{"formula": "monoclinic CdCu2GeTeSe3", "sg": "Cm", "xc": "PET-OMat-S+D3(BJ) (machine-learned potential)", "lowest zone-center optical phonon frequency (negative if imaginary) [1/cm]": 33.45}
{"formula": "monoclinic ordered Sn0.75Ge0.25Se", "sg": "Cm", "case": "0.5 GPa", "xc": "DFT-r2SCAN", "lowest zone-center optical phonon frequency (negative if imaginary) [1/cm]": 18.90}
{"formula": "MgPt6Ga", "sg": "P4/mmm", "xc": "DFT-HSE06", "lowest zone-center optical phonon frequency (negative if imaginary) [1/cm]": 73.02}
{"formula": "PtCu3", "sg": "Pm-3m", "case": "at 3 GPa", "xc": "DFT (LDA)", "lowest zone-center optical phonon frequency (negative if imaginary) [1/cm]": 147.6}
{"formula": "Zr2CuZn", "sg": "P4/mmm", "xc": "HSE12s", "lowest zone-center optical phonon frequency (negative if imaginary) [1/cm]": 116.5}
{"formula": "rhombohedral Zr3TaC2N2", "sg": "R-3m", "case": "under biaxial strain of -1.5% in the (0001) plane", "xc": "DFT-PBEsol", "lowest zone-center optical phonon frequency (negative if imaginary) [1/cm]": 118.0}
{"formula": "rhombohedral TlBiS2", "sg": "R3m", "case": "using the TlBiSe2 cell parameters", "xc": "DFT-PBEsol", "lowest zone-center optical phonon frequency (negative if imaginary) [1/cm]": 34.54}
{"formula": "orthorhombic ordered TiTaSi0.25Ge0.75", "sg": "Amm2", "xc": "DFT-PBEsol", "lowest zone-center optical phonon frequency (negative if imaginary) [1/cm]": -47.16}
{"formula": "monoclinic ZnAl3", "sg": "C2/m", "xc": "PET-MAD-S 1.6 (machine-learned potential)", "lowest zone-center optical phonon frequency (negative if imaginary) [1/cm]": 67.45}
{"formula": "monoclinic Ag2CdSiSe3Te", "sg": "Cm", "xc": "PET-OMAD-S (machine-learned potential)", "lowest zone-center optical phonon frequency (negative if imaginary) [1/cm]": 30.17}
{"formula": "orthorhombic SO2Cl2", "sg": "Fdd2", "case": "4 GPa", "xc": "vdW-DF-cx", "lowest zone-center optical phonon frequency (negative if imaginary) [1/cm]": -71.18}
{"formula": "In2B4AsPSb4", "sg": "Cm", "xc": "PET-OMAD-S (machine-learned potential)", "lowest zone-center optical phonon frequency (negative if imaginary) [1/cm]": 22.51}